1. ordered BeSe0.5S0.5 (space group P6_3mc): DFT-HSE06 hole Fermi surface complexity factor (HSE06) 1.1, smallest principal hole effective mass (HSE06) 0.42 m₀, HSE06-calculated hole mass m_h along the highest-mass direction 1.78 m₀, min[E_VB1(k) − E_VB2(k)] for the top two valence bands near the VBM (HSE06) 0.09 eV, assured N_v*K* for holes (HSE06) 1.1, assured HSE06 hole DOS effective mass 0.61 m₀